Calculated properties

DFT-r2SCAN gives MgCoGaO4 in Imma a cell volume (Z = 4) of 270.4 Å³.

DFT-PBEsol gives Y6InAgZn4 in I4/mmm a cell volume of 544.7 Å³, a number of atoms in the cell of 24 and a volume per atom of 22.70 Å³.

r2SCAN+rVV10 predicts that Ba8AgAu3 in R-3m has a unit cell volume (hexagonal axes) of 1728 Å³, a number of formula units Z of 3 and a volume per atom of 47.99 Å³.

DFT-PBEsol predicts that Zr2FeSi3 in P63/mmc has a volume of the unit cell (12 atoms) of 171.7 Å³.

SevenNet-0 (machine-learned potential) predicts that Hf2GeN4 in P-3m1 has a unit-cell volume of 95.41 Å³ and a number of atoms in the cell of 7.

rev-vdW-DF2 gives HgBr2 in P-3m1 a cell volume V of 89.33 Å³, a number of atoms in the cell of 3 and a volume per atom of 29.78 Å³.

DFT-r2SCAN predicts that HfSi3O8 in P3m1 has a volume of the unit cell (12 atoms) of 235.3 Å³.

DFT-r2SCAN predicts that GaYO3 in R-3c has a unit cell volume (hexagonal axes) of 328.7 Å³ and a number of atoms in the cell of 30.

DFT-r2SCAN predicts that LiZn2Al2AsS4 in C2 has a unit cell volume (Z = 2) of 405.8 Å³.

DFT-PBEsol gives ZnGeO3 in Amm2 a unit-cell volume (10 atoms) of 143.0 Å³ and a volume per atom of 14.30 Å³.

r2SCAN+D3(BJ) gives Hf4Pt4BiSb3 in Fmm2 a cell volume V of 1103 Å³, a number of atoms in the cell of 48 and a volume per atom of 22.97 Å³.

DFT-PBEsol gives B2PSb in Pmc21 a cell volume of 115.2 Å³ and a number of formula units Z of 2.

SevenNet-l3i5 (machine-learned potential) predicts that Au5Si in P-62m (remark: doubtful: it relaxed to a cell whose proportions differ from the given one's by over 8%) has a unit-cell volume of 108.1 Å³ and a number of atoms in the cell of 6.

DFT-PBE predicts that V6Co16GeSi6 in Fm-3m has a conventional cell volume (116 atoms) of 1327 Å³.

DFT-r2SCAN predicts that CaSnO3 in C2/m has a cell volume V (Z = 4) of 275.0 Å³.

r2SCAN+rVV10 predicts that PtSb2Te5 in P-3m1 has a cell volume (Z = 1) of 239.8 Å³.

CAM-B3LYP+SOC gives Ga2NP in P-4m2 a volume of the conventional unit cell of 122.9 Å³ and a number of formula units Z of 2.

optB88-vdW predicts that LaN in Pnma has a unit cell volume of 149.2 Å³, a number of atoms in the cell of 8 and a volume per atom of 18.65 Å³.

GFN1-xTB (tight binding) predicts that Ti4C3 in R3m has a unit cell volume (hexagonal axes, Z = 3) of 232.6 Å³.

DFT-PBEsol gives W3Mo in Cmmm a conventional cell volume of 124.8 Å³ and a number of formula units Z of 2.

DFT-r2SCAN predicts that MgCd(SCN)4 in I-4 has a unit cell volume of 558.9 Å³ and a number of formula units Z of 2.

DFT-r2SCAN predicts that Ni9Al2Sb in P4/mmm has a unit cell volume (12 atoms) of 137.9 Å³.

DFT (LDA) predicts that CdS in Pmmn has a unit cell volume of 321.7 Å³ and a number of formula units Z of 6.

DFT-PBE predicts that L12 FePd3 has a volume of the unit cell of 58.77 Å³, a number of atoms in the cell of 4 and a volume per atom of 14.69 Å³.

DFT-PBEsol predicts that pilsenite (Bi4Te3) has a unit-cell volume (hexagonal axes, 21 atoms) of 708.1 Å³.

DFT-PBEsol gives ZrV3O8 in C2/m a unit cell volume (Z = 2) of 249.8 Å³.

PET-OMat-S (machine-learned potential) predicts that TiPdSi2 in Pmc21 has a cell volume (8 atoms) of 119.6 Å³.

DFT-PBEsol gives SrCa3Zn2 in P4/mmm a unit cell volume of 183.1 Å³ and a number of atoms in the cell of 6.

DFT-r2SCAN predicts that IrCo2Ni2 in C2/m has a unit-cell volume (10 atoms) of 115.5 Å³.

DFT-PBEsol predicts that Mg4SSe3 in Pmmm has a unit cell volume of 156.2 Å³, a number of formula units Z of 1 and a volume per atom of 19.52 Å³.

DFT-HSE06 predicts that NbAu2Co in P4/mmm (remark: doubtful: the cell isn't fully relaxed) has a volume of the conventional unit cell of 66.63 Å³ and a number of formula units Z of 1.

PET-MAD-S 1.6 (machine-learned potential) predicts that HfSnO4 in Cmmm has a cell volume of 147.9 Å³ and a number of atoms in the cell of 12.